DFT results

Cu2Sb in P4/nmm was studied in the Boltzmann equation for a metal (on r2SCAN's electron-phonon coupling, with PBEsol's spin-orbit correction), where its r2SCAN electron mean free path at 300 K, including any spin-orbit correction equals 12.5 nm, its ρph(300 K) from r2SCAN with any SOC correction equals 9.95 micro-ohm cm, its r2SCAN resistivity of a square wire of width 8 nm at 300 K, including any spin-orbit correction equals 22.4 micro-ohm cm, its τ_Drude (300 K, r2SCAN, SOC-corrected where applicable) equals 12.1 fs, its electrical resistivity anisotropy ratio (max/min) equals 1.33 and its smallest principal value of the phonon-limited resistivity tensor at 300 K equals 9.14 micro-ohm cm. Within phonons alone in r2SCAN, at 300 K, tetragonal Cd1 Li3 in I4/mmm is found to have a r2SCAN electron mean free path at 300 K, including any spin-orbit correction of 9.1 nm and a ρph(300 K) from r2SCAN with any SOC correction of 11.70 micro-ohm cm.